{"formula": "PaIn", "sg": "P4/mmm, tetragonal", "xc": "r2SCAN", "atomic volume [Å³ per atom]": 25}
{"formula": "ordered Mg0.6Zn0.4O", "sg": "R-3m, rhombohedral", "case": "(0001) plane strained biaxially by +1.6%", "xc": "r2SCAN", "strain along the (0001) plane normal [%]": -0.846}
{"formula": "ordered HfS0.5Te1.5", "sg": "C2/m, monoclinic", "case": "nanosheet, 1 layer thick", "xc": "r²SCAN+D3(BJ)", "E_vac − E_VBM [eV]": 4.8}
{"formula": "Ga3AsSe3", "sg": "Cm", "case": "electrons", "xc": "r²SCAN+SOC", "remark": "The undoped crystal's own electrons and holes change the coefficient by 10 μV/K or more up to 10¹⁸ per cm³ at 900 K, and the second set's often at heavier doping and lower temperature too. Those values hang on the gap, and on giving electrons and holes the same relaxation time. r2SCAN usually makes a gap too narrow. HSE06 gives these bands a gap of 1.31 eV", "maximum S²σ/τ at room temperature for abs(S) ≥ 100 μV/K [×10¹⁰ W/(m K² s)]": 1.5, "maximum S²σ/τ at 600 K for abs(S) ≥ 100 μV/K [×10¹⁰ W/(m K² s)]": 14}
{"formula": "SrP2", "sg": "P21/c, monoclinic", "xc": "r²SCAN+SOC", "remark": "The undoped crystal's own electrons and holes change the coefficient by 10 μV/K or more up to 10¹⁸ per cm³ at 900 K, and the second set's often at heavier doping and lower temperature too. Those values hang on the gap, and on giving electrons and holes the same relaxation time. r2SCAN usually makes a gap too narrow. HSE06 gives these bands a gap of 1.44 eV", "Seebeck coefficient along the most conductive principal axis at 600 K without doping [μV K⁻¹]": -244, "Seebeck coefficient along the most conductive principal axis at 900 K without doping [μV K⁻¹]": -146, "intrinsic S at T = 600 K along the principal axis with the smallest σ [μV K⁻¹]": -417, "intrinsic S at T = 900 K along the principal axis with the smallest σ [μV K⁻¹]": -314}
{"formula": "Hf2TiCu4Si4", "sg": "Immm, orthorhombic", "xc": "r2SCAN", "real part ε1 of the complex permittivity for 633 nm light": 11, "ε2 at 633 nm": 22}
{"formula": "C36H30N4", "sg": "P-1, triclinic", "xc": "HSE06", "calculated smallest direct band-gap energy Eg,dir [eV]": 1.06, "calculated band-gap energy (incl. SOC) [eV]": 1.03}
{"formula": "YCu4Ag", "sg": "F-43m, cubic", "xc": "r2SCAN", "ΔEf [eV atom⁻¹]": -0.2}
{"formula": "Ga4GeSb2Te", "sg": "Fmm2, orthorhombic", "case": "ordered variant in Fmm2", "xc": "PBEsol", "atomic volume [Å³ per atom]": 28}
{"formula": "BiOCl/SbI3 vdW heterojunction", "xc": "r²SCAN+rVV10 with HSE06 band edges", "barrier height for electrons going from the bottom layer to the top layer [eV]": -0.639}
{"formula": "CrSb3S8", "sg": "R-3m, rhombohedral", "xc": "mBEEF", "DOS near EF (about ±0.4 eV) [states/eV per atom]": 0.295, "spin polarization around the Fermi energy [%]": -10.71, "largest atomic spin magnetic moment [μB]": 2.768}
{"formula": "Ca3Al2O6", "sg": "I4/mmm", "case": "at 600 K", "xc": "r2SCAN", "lattice thermal conductivity along the a axis [W m-1 K-1]": 4.8, "b-axis lattice thermal conductivity [W m-1 K-1]": 4.8, "lattice thermal conductivity along the c axis [W m-1 K-1]": 2.7}
{"formula": "2H-ScCuO2", "sg": "P63/mmc", "case": "Mn substituting for Sc, 1 in 8", "xc": "WC", "total spin magnetic moment of the cell [μB]": 4, "largest atomic spin magnetic moment [μB]": 3.675}
{"formula": "CuInCrS4", "sg": "Imma, orthorhombic", "xc": "r2SCAN", "calculated bandgap [eV]": 0.0}
{"formula": "LiCd2GaSe4", "sg": "I-4, tetragonal", "xc": "r²SCAN+rVV10", "elastic constant C16 [GPa]": -0.8}
{"formula": "δ-gallium monoselenide", "xc": "r²SCAN+SOC", "Seebeck coefficient along a at zero doping and T = 900 K [μV K⁻¹]": -636}